Simulation summary

GGA-PBEsol gives the (10$\bar{1}$0) surface plane of Ti$_{2}$InN MAX phase (t$_{film}$ = 10.6 Å) a D(E) averaged from about 0.2 eV below to about 0.2 eV above E$_{F}$ of 0.904 states/eV per atom.
HSE06 + SOC gives p-type conduction in rhombohedral ordered Mg$_{0.75}$Zn$_{0.25}$O (No. 166) a (S²σ/τ)_max at room temperature of 13 ×10¹⁰ W/(m K² s), a (S²σ/τ)_max at T = 600 K of 34 ×10¹⁰ W/(m K² s) and a (S²σ/τ)_max at T = 900 K of 53 ×10¹⁰ W/(m K² s).
DD-RSH-CAM gives PbBi2HfO6 (R3) a computed energy band gap of 3.72 eV.
r²SCAN gives SrWN3 (P21/c) a computed energy band gap of 1.64 eV.